{"formula": "Hf3AlN", "sg": "Cmcm", "xc": "DFT-r2SCAN", "mean linear thermal expansion (1000 K) [ppm/K]": 7.8, "mean linear thermal expansion (1300 K) [ppm/K]": 7.9}
{"formula": "MoRu3", "sg": "P63/mmc", "xc": "DFT-r2SCAN", "mean linear thermal expansion (100 K) [ppm/K]": 4.2, "mean linear thermal expansion (200 K) [ppm/K]": 6.3, "mean linear thermal expansion (300 K) [ppm/K]": 6.9, "mean linear thermal expansion (400 K) [ppm/K]": 7.1, "mean linear thermal expansion (500 K) [ppm/K]": 7.2, "mean linear thermal expansion (700 K) [ppm/K]": 7.4}
{"formula": "Mo", "xc": "DFT-r2SCAN", "mean linear thermal expansion (100 K) [ppm/K]": 2.9, "mean linear thermal expansion (200 K) [ppm/K]": 4.6, "mean linear thermal expansion (300 K) [ppm/K]": 5.1, "mean linear thermal expansion (400 K) [ppm/K]": 5.2, "mean linear thermal expansion (500 K) [ppm/K]": 5.3, "mean linear thermal expansion (700 K) [ppm/K]": 5.4, "measured": "linear thermal expansion coefficient 5.2 10⁻⁶/K (293 to 473 K)"}
{"formula": "C40 NbSi2", "sg": "P6222", "xc": "DFT-r2SCAN", "mean linear thermal expansion (100 K) [ppm/K]": 2.9, "mean linear thermal expansion (200 K) [ppm/K]": 6.2, "mean linear thermal expansion (300 K) [ppm/K]": 7.4, "mean linear thermal expansion (400 K) [ppm/K]": 7.9, "mean linear thermal expansion (500 K) [ppm/K]": 8.1, "mean linear thermal expansion (700 K) [ppm/K]": 8.3, "measured": "linear thermal expansion coefficient 8.4 10⁻⁶/K (298 K)"}